{"formula": "SrLa3Mn4Sn4", "sg": "P4mm", "case": "double counting: fixed, bands: r2scan, kelvin: 600, wavelength: 5000", "xc": "r²SCAN+DMFT at 600 K with a fixed double counting", "energy gap of the paramagnetic phase in the DMFT optical-response calculation [eV]": 0.0, "reflectivity at 5000 nm (DMFT) [%]": 73, "α_DMFT(λ = 5000 nm) [per μm]": 16.0, "conductivity spectral weight from 0 to 0.5 eV in DMFT, normalised to its band-theory value [%]": 53, "flat-surface solar absorptivity calculated by DMFT [%]": 53, "light transmittance τv (metal film, thickness 10 nm, DMFT) [%]": 32}
{"formula": "CaIrZnSn", "sg": "Cmc21", "xc": "DFT-r2SCAN", "Im ε_inter at ħω = 0.5 eV": 52, "Im ε_inter at ħω = 0.75 eV": 36, "Im ε_inter at ħω = 1 eV": 32, "Im ε_inter at ħω = 1.25 eV": 31, "Im ε_inter at ħω = 1.5 eV": 23, "Im ε_inter at ħω = 2 eV": 11}
{"formula": "Li3Y3HfS8", "sg": "R-3m", "xc": "DFT-r2SCAN", "distance to the convex hull [meV per atom]": 0.0, "cohesive energy [eV per atom]": 5.20, "ρ [g/cm^3]": 3.75, "ΔEf with SOC [eV per atom]": -2.064}
{"formula": "HfSb(100)", "sg": "P213", "case": "HfSb-terminated, with HfSb beneath", "xc": "DFT-r2SCAN", "shift of the outer Sb atoms toward the vacuum, relative to the slab midplane [Å]": 0.33, "shift of the outer Hf atoms toward the vacuum, relative to the slab midplane [Å]": -0.24}
{"formula": "YMoSi", "sg": "P4/nmm", "xc": "DFT-r2SCAN", "wavenumber of the lowest-lying optical phonon at the Brillouin zone centre (negative if imaginary) [cm^-1]": 128.5}
{"formula": "brannerite-type ZnV2O6", "sg": "C2/m", "case": "electrons", "xc": "HSE06 + spin-orbit coupling", "peak relaxation-time-normalized power factor at 300 K [×10¹⁰ W/(m K² s)]": 25, "peak relaxation-time-normalized power factor at 600 K [×10¹⁰ W/(m K² s)]": 42, "peak relaxation-time-normalized power factor at 900 K [×10¹⁰ W/(m K² s)]": 49}
{"formula": "Mn3Ti3S8", "sg": "R-3m", "xc": "DFT-r2SCAN", "magnetic moment on the titanium atom [μ_B]": -0.45}
{"formula": "Th2CuSi3", "sg": "P-6m2", "xc": "DFT-r2SCAN", "mean imaginary dielectric constant ε₂ due to interband transitions at wavelengths of 800 to 2500 nm": 35}
{"formula": "a-O-La-Si (18.2 at.% La and 18.2 at.% Si, balance O)", "case": "Al_Si defect, averaged over sites", "xc": "DFT-r2SCAN", "remark": "the same calculation in HSE06 failed its lab check; a learned potential made the glass", "(0/−) CTL above the VBM [eV]": 0.59}
{"formula": "Sr2Au3ZnIn4", "sg": "P-4m2", "xc": "DFT-r2SCAN", "ΔEf [eV per atom]": -0.56}
{"formula": "Sr4As2BrI", "sg": "R-3m", "xc": "DFT-PBEsol", "remark": "without LO-TO splitting", "highest-frequency Γ mode without LO–TO splitting [cm^-1]": 184}
{"formula": "Y4SbTe3", "sg": "I4/mmm", "xc": "r²SCAN+rVV10", "compression modulus [GPa]": 67}